Simulation summary

SnNb3S6 in P63/mcm by r2SCAN + SOC (remark: The undoped crystal's own electrons and holes change the coefficient by 10 μV/K or more up to 10²¹ per cm³ at 300 K, up to 10²¹ at 600 K and up to 10²¹ at 900 K, and the second set's often at heavier doping and lower temperature too. Those values hang on the overlap, and on giving electrons and holes the same relaxation time. r2SCAN can close a real gap. HSE06 gives these bands no gap) -> undoped Seebeck coefficient with scattering by density of states (300 K) 0 μV/K, undoped Seebeck coefficient with scattering by density of states (600 K) -2 μV/K, undoped Seebeck coefficient with scattering by density of states (900 K) -8 μV/K
TbS2 in P21/c by HSE06 hybrid DFT -> undoped Seebeck coefficient with scattering by density of states (600 K) -755 μV/K, undoped Seebeck coefficient with scattering by density of states (900 K) -496 μV/K
tetragonal CdZnSe2 in P-4m2 by HSE06 + SOC -> undoped Seebeck coefficient with scattering by density of states (900 K) -962 μV/K
monoclinic niobium(IV) oxide in C2/m by r2SCAN + SOC (remark: The undoped crystal's own electrons and holes change the coefficient by 10 μV/K or more up to 10²¹ per cm³ at 300 K, up to 10²¹ at 600 K and up to 10²¹ at 900 K, and the second set's often at heavier doping and lower temperature too. Those values, of which some even have their sign reversed, hang on the overlap, and on giving electrons and holes the same relaxation time. r2SCAN can close a real gap. HSE06 gives these bands a gap of 0.33 eV) -> undoped Seebeck coefficient with scattering by density of states (300 K) -70 μV/K, undoped Seebeck coefficient with scattering by density of states (600 K) -80 μV/K, undoped Seebeck coefficient with scattering by density of states (900 K) -81 μV/K
half-Heusler ZrNiSn in F-43m by HSE06 + SOC -> undoped Seebeck coefficient with scattering by density of states (300 K) -720 μV/K, undoped Seebeck coefficient with scattering by density of states (600 K) -370 μV/K, undoped Seebeck coefficient with scattering by density of states (900 K) -259 μV/K
ZrBr in R-3m by r2SCAN + SOC (remark: The undoped crystal's own electrons and holes change the coefficient by 10 μV/K or more up to 10²⁰ per cm³ at 300 K, up to 10²⁰ at 600 K and up to 10²⁰ at 900 K, and the second set's often at heavier doping and lower temperature too. Those values, of which some even have their sign reversed, hang on the gap, and on giving electrons and holes the same relaxation time. r2SCAN usually makes a gap too narrow. HSE06 gives these bands a gap of 0.13 eV) -> undoped Seebeck coefficient with scattering by density of states (300 K) 127 μV/K, undoped Seebeck coefficient with scattering by density of states (600 K) 100 μV/K, undoped Seebeck coefficient with scattering by density of states (900 K) 86 μV/K
orthorhombic Sr2PdF6 in Cmce by r2SCAN + SOC (remark: The holes are so heavy that they may hop rather than move in bands, which the calculation assumes) -> undoped Seebeck coefficient with scattering by density of states (900 K) -430 μV/K
monoclinic NbSeBr3 in P2/c by r2SCAN + SOC (remark: The undoped crystal's own electrons and holes change the coefficient by 10 μV/K or more up to 10¹⁹ per cm³ at 900 K, and the second set's often at heavier doping and lower temperature too. Those values hang on the gap, and on giving electrons and holes the same relaxation time. r2SCAN usually makes a gap too narrow. HSE06 gives these bands a gap of 1.68 eV) -> undoped Seebeck coefficient with scattering by density of states (600 K) -137 μV/K, undoped Seebeck coefficient with scattering by density of states (900 K) -116 μV/K
orthorhombic CaAu2SnSe4 in I222 by r2SCAN + SOC -> undoped Seebeck coefficient with scattering by density of states (600 K) -505 μV/K, undoped Seebeck coefficient with scattering by density of states (900 K) -116 μV/K
MgHg3S4 in P-43m by r2SCAN + SOC (remark: The undoped crystal's own electrons and holes change the coefficient by 10 μV/K or more up to 10¹⁹ per cm³ at 900 K, and the second set's often at heavier doping and lower temperature too. Those values hang on the gap, and on giving electrons and holes the same relaxation time. r2SCAN usually makes a gap too narrow. HSE06 gives these bands a gap of 1.36 eV) -> undoped Seebeck coefficient with scattering by density of states (600 K) -600 μV/K, undoped Seebeck coefficient with scattering by density of states (900 K) -382 μV/K
rhombohedral HgIn4As4Se in R3m by r2SCAN + SOC (remark: The undoped crystal's own electrons and holes change the coefficient by 10 μV/K or more up to 10¹⁹ per cm³ at 300 K, up to 10¹⁹ at 600 K and up to 10²⁰ at 900 K, and the second set's often at heavier doping and lower temperature too. Those values, of which some even have their sign reversed, hang on the gap, and on giving electrons and holes the same relaxation time. r2SCAN can close a real gap) -> undoped Seebeck coefficient with scattering by density of states (600 K) -44 μV/K, undoped Seebeck coefficient with scattering by density of states (900 K) -36 μV/K
filled skutterudite ThRu4P12 by r2SCAN + SOC (remark: The undoped crystal's own electrons and holes change the coefficient by 10 μV/K or more up to 10¹⁸ per cm³ at 300 K, up to 10¹⁹ at 600 K and up to 10²⁰ at 900 K, and the second set's often at heavier doping and lower temperature too. Those values hang on the gap, and on giving electrons and holes the same relaxation time. r2SCAN usually makes a gap too narrow. HSE06 gives these bands a gap of 0.37 eV) -> undoped Seebeck coefficient with scattering by density of states (300 K) 309 μV/K, undoped Seebeck coefficient with scattering by density of states (600 K) 160 μV/K, undoped Seebeck coefficient with scattering by density of states (900 K) 118 μV/K
half-Heusler LiGaSi by r2SCAN + SOC (remark: The undoped crystal's own electrons and holes change the coefficient by 10 μV/K or more up to 10¹⁹ per cm³ at 600 K and up to 10²⁰ at 900 K, and the second set's often at heavier doping and lower temperature too. Those values hang on the gap, and on giving electrons and holes the same relaxation time. r2SCAN usually makes a gap too narrow. HSE06 gives these bands a gap of 0.54 eV) -> undoped Seebeck coefficient with scattering by density of states (300 K) 260 μV/K, undoped Seebeck coefficient with scattering by density of states (600 K) 150 μV/K, undoped Seebeck coefficient with scattering by density of states (900 K) 127 μV/K
Pd2Sc2O7 in Fd-3m by r2SCAN + SOC -> undoped Seebeck coefficient with scattering by density of states (900 K) -948 μV/K
ZrSeS in P3m1 by HSE06 + SOC -> undoped Seebeck coefficient with scattering by density of states (600 K) 694 μV/K, undoped Seebeck coefficient with scattering by density of states (900 K) 424 μV/K
hexagonal Sr3Ca3As4P2 in P-62m by r2SCAN + SOC (remark: The undoped crystal's own electrons and holes change the coefficient by 10 μV/K or more up to 10¹⁹ per cm³ at 600 K and up to 10²⁰ at 900 K, and the second set's often at heavier doping and lower temperature too. Those values, of which some even have their sign reversed, hang on the gap, and on giving electrons and holes the same relaxation time. r2SCAN usually makes a gap too narrow. HSE06 gives these bands a gap of 0.65 eV) -> undoped Seebeck coefficient with scattering by density of states (300 K) -252 μV/K, undoped Seebeck coefficient with scattering by density of states (600 K) -151 μV/K, undoped Seebeck coefficient with scattering by density of states (900 K) -117 μV/K
AgCu2TaSe4 in P-42m by r2SCAN + SOC -> undoped Seebeck coefficient with scattering by density of states (900 K) 288 μV/K
anti-Ruddlesden–Popper Ba4As2O in I4/mmm by r2SCAN + SOC (remark: The undoped crystal's own electrons and holes change the coefficient by 10 μV/K or more up to 10¹⁸ per cm³ at 900 K, and the second set's often at heavier doping and lower temperature too. Those values hang on the gap, and on giving electrons and holes the same relaxation time. r2SCAN usually makes a gap too narrow. HSE06 gives these bands a gap of 1.13 eV) -> undoped Seebeck coefficient with scattering by density of states (600 K) -542 μV/K, undoped Seebeck coefficient with scattering by density of states (900 K) -443 μV/K
Sc4GeTe4 in C2/m by HSE06 + SOC -> undoped Seebeck coefficient with scattering by density of states (300 K) 12 μV/K, undoped Seebeck coefficient with scattering by density of states (600 K) 26 μV/K, undoped Seebeck coefficient with scattering by density of states (900 K) 30 μV/K
trigonal Mo3Te2Se2S2 in P3m1 by r2SCAN + SOC (remark: The undoped crystal's own electrons and holes change the coefficient by 10 μV/K or more up to 10²⁰ per cm³ at 300 K, up to 10²¹ at 600 K and up to 10²¹ at 900 K, and the second set's often at heavier doping and lower temperature too. Those values hang on the overlap, and on giving electrons and holes the same relaxation time. r2SCAN can close a real gap. HSE06 gives these bands no gap) -> undoped Seebeck coefficient with scattering by density of states (300 K) -61 μV/K, undoped Seebeck coefficient with scattering by density of states (600 K) -66 μV/K, undoped Seebeck coefficient with scattering by density of states (900 K) -67 μV/K
stannite Ag2CdSnS4 by r2SCAN + SOC (remark: The undoped crystal's own electrons and holes change the coefficient by 10 μV/K or more up to 10¹⁸ per cm³ at 600 K and up to 10¹⁹ at 900 K, and the second set's often at heavier doping and lower temperature too. Those values, of which some even have their sign reversed, hang on the gap, and on giving electrons and holes the same relaxation time. r2SCAN usually makes a gap too narrow. HSE06 gives these bands a gap of 1.31 eV) -> undoped Seebeck coefficient with scattering by density of states (600 K) -515 μV/K, undoped Seebeck coefficient with scattering by density of states (900 K) -330 μV/K
hexagonal KSnSb in P6_3mc by r2SCAN + SOC (remark: The undoped crystal's own electrons and holes change the coefficient by 10 μV/K or more up to 10¹⁸ per cm³ at 600 K and up to 10¹⁹ at 900 K, and the second set's often at heavier doping and lower temperature too. Those values, of which some even have their sign reversed, hang on the gap, and on giving electrons and holes the same relaxation time. r2SCAN usually makes a gap too narrow. HSE06 gives these bands a gap of 0.64 eV) -> undoped Seebeck coefficient with scattering by density of states (300 K) 503 μV/K, undoped Seebeck coefficient with scattering by density of states (600 K) 239 μV/K, undoped Seebeck coefficient with scattering by density of states (900 K) 140 μV/K
MgHg2S3 in Imm2 by r2SCAN + SOC (remark: The undoped crystal's own electrons and holes change the coefficient by 10 μV/K or more up to 10¹⁸ per cm³ at 900 K, and the second set's often at heavier doping and lower temperature too. Those values hang on the gap, and on giving electrons and holes the same relaxation time. r2SCAN usually makes a gap too narrow. HSE06 gives these bands a gap of 1.53 eV) -> undoped Seebeck coefficient with scattering by density of states (600 K) -789 μV/K, undoped Seebeck coefficient with scattering by density of states (900 K) -518 μV/K
trigonal HfZr2Se6 in P-3m1 by r2SCAN + SOC (remark: The undoped crystal's own electrons and holes change the coefficient by 10 μV/K or more up to 10¹⁸ per cm³ at 600 K and up to 10¹⁹ at 900 K, and the second set's often at heavier doping and lower temperature too. Those values hang on the gap, and on giving electrons and holes the same relaxation time. r2SCAN usually makes a gap too narrow. HSE06 gives these bands a gap of 0.82 eV) -> undoped Seebeck coefficient with scattering by density of states (300 K) 521 μV/K, undoped Seebeck coefficient with scattering by density of states (600 K) 256 μV/K, undoped Seebeck coefficient with scattering by density of states (900 K) 173 μV/K
tetragonal BaGe2P2 in P4_2mc by r2SCAN + SOC (remark: The undoped crystal's own electrons and holes change the coefficient by 10 μV/K or more up to 10¹⁸ per cm³ at 900 K, and the second set's often at heavier doping and lower temperature too. Those values hang on the gap, and on giving electrons and holes the same relaxation time. r2SCAN usually makes a gap too narrow. HSE06 gives these bands a gap of 1.25 eV) -> undoped Seebeck coefficient with scattering by density of states (600 K) 488 μV/K, undoped Seebeck coefficient with scattering by density of states (900 K) 321 μV/K
monoclinic Tl4O3 in P2_1/m by r2SCAN + SOC (remark: The undoped crystal's own electrons and holes change the coefficient by 10 μV/K or more up to 10¹⁸ per cm³ at 900 K, and the second set's often at heavier doping and lower temperature too. Those values hang on the gap, and on giving electrons and holes the same relaxation time. r2SCAN usually makes a gap too narrow. HSE06 gives these bands a gap of 1.19 eV) -> undoped Seebeck coefficient with scattering by density of states (600 K) -713 μV/K, undoped Seebeck coefficient with scattering by density of states (900 K) -501 μV/K
tetragonal Hg2GeSiAs4 in I-4 by r2SCAN + SOC (remark: The undoped crystal's own electrons and holes change the coefficient by 10 μV/K or more up to 10¹⁹ per cm³ at 300 K, up to 10¹⁹ at 600 K and up to 10²⁰ at 900 K, and the second set's often at heavier doping and lower temperature too. Those values, of which some even have their sign reversed, hang on the gap, and on giving electrons and holes the same relaxation time. r2SCAN usually makes a gap too narrow) -> undoped Seebeck coefficient with scattering by density of states (300 K) -118 μV/K, undoped Seebeck coefficient with scattering by density of states (600 K) -74 μV/K, undoped Seebeck coefficient with scattering by density of states (900 K) -51 μV/K
monoclinic SrSnSe2 in Cm by HSE06 + SOC -> undoped Seebeck coefficient with scattering by density of states (300 K) 391 μV/K, undoped Seebeck coefficient with scattering by density of states (600 K) 191 μV/K, undoped Seebeck coefficient with scattering by density of states (900 K) 110 μV/K
tetragonal Hf3Pt4Bi2Sb2 in I-42m by r2SCAN + SOC (remark: The undoped crystal's own electrons and holes change the coefficient by 10 μV/K or more up to 10¹⁸ per cm³ at 600 K and up to 10¹⁹ at 900 K, and the second set's often at heavier doping and lower temperature too. Those values, of which some even have their sign reversed, hang on the gap, and on giving electrons and holes the same relaxation time. HSE06 gives these bands a gap of 0.71 eV) -> undoped Seebeck coefficient with scattering by density of states (300 K) -738 μV/K, undoped Seebeck coefficient with scattering by density of states (600 K) -421 μV/K, undoped Seebeck coefficient with scattering by density of states (900 K) -292 μV/K
orthorhombic silver metagermanate in Cmc2_1 by r2SCAN + SOC (remark: The undoped crystal's own electrons and holes change the coefficient by 10 μV/K or more up to 10¹⁸ per cm³ at 300 K, up to 10²⁰ at 600 K and up to 10²⁰ at 900 K, and the second set's often at heavier doping and lower temperature too. Those values, of which some even have their sign reversed, hang on the gap, and on giving electrons and holes the same relaxation time. r2SCAN usually makes a gap too narrow. HSE06 gives these bands a gap of 1.18 eV) -> undoped Seebeck coefficient with scattering by density of states (300 K) -406 μV/K, undoped Seebeck coefficient with scattering by density of states (600 K) -219 μV/K, undoped Seebeck coefficient with scattering by density of states (900 K) -160 μV/K
tetragonal AgCu2VSe4 in P-42m by r2SCAN + SOC (remark: The undoped crystal's own electrons and holes change the coefficient by 10 μV/K or more up to 10¹⁹ per cm³ at 900 K, and the second set's often at heavier doping and lower temperature too. Those values hang on the gap, and on giving electrons and holes the same relaxation time. r2SCAN usually makes a gap too narrow. HSE06 gives these bands a gap of 1.59 eV) -> undoped Seebeck coefficient with scattering by density of states (600 K) 709 μV/K, undoped Seebeck coefficient with scattering by density of states (900 K) 495 μV/K
trigonal Ge2As2Se5 in P-3m1 by HSE06 + SOC -> undoped Seebeck coefficient with scattering by density of states (600 K) -106 μV/K, undoped Seebeck coefficient with scattering by density of states (900 K) -117 μV/K